Simulation summary

When BBaCaFO3 (Cm, #8) is calculated with DFT (r2SCAN), the E_hull is 7 meV atom⁻¹, the atomization energy per atom is 6.16 eV/atom and the calculated density is 4.13 g/cm3.
We ran r²SCAN+U on Fe3Na2O12P3 (C2/c, #15) and found that its E_hull is 0.0 meV atom⁻¹ and its calculated density is 3.77 g/cm3.
We ran r²SCAN+rVV10 on BiP2RbS6 (P2_1, #4) and found that its E_hull is 0.0 meV atom⁻¹, its atomization energy per atom is 3.53 eV/atom, its calculated density is 3.66 g/cm3 and its formation energy per atom including spin-orbit coupling is -0.608 eV/atom.
We ran DFT (r2SCAN) on Ca2CuF8Pb (P-1, #2) and found that its E_hull is 64 meV atom⁻¹, its atomization energy per atom is 4.66 eV/atom, its calculated density is 4.91 g/cm3 and its formation energy per atom including spin-orbit coupling is -3.136 eV/atom.
We ran r²SCAN+rVV10 on Cm2(C2O4)3·6H2O (P-1, #2) and found that its E_hull is 27 meV atom⁻¹, its atomization energy per atom is 5.03 eV/atom, its calculated density is 3.81 g/cm3, its net magnetisation is 0.00 μB per formula unit and its formation energy per atom including spin-orbit coupling is -1.504 eV/atom.
We ran r²SCAN+rVV10 on NaBa4Bi3O (I4/mcm) and found that its E_hull is 0.0 meV atom⁻¹, its atomization energy per atom is 3.75 eV/atom, its calculated density is 6.21 g/cm3 and its formation energy per atom including spin-orbit coupling is -1.466 eV/atom.
We ran DFT (r2SCAN) on ordered KNa0.5Li0.5S (Ibam, #72) and found that its E_hull is 16 meV atom⁻¹, its atomization energy per atom is 3.06 eV/atom and its calculated density is 2.01 g/cm3.
We ran r²SCAN+rVV10 on C26H16N2S2 (P-1) and found that its E_hull is 201 meV atom⁻¹, its atomization energy per atom is 5.46 eV/atom and its calculated density is 1.55 g/cm3.